InCuAl2O4 [P-6m2], uniaxial strain ε = -0.75% along [11-20]
functional: DFT (PBEsol)
mean lateral strain ε_lat: 0.137 %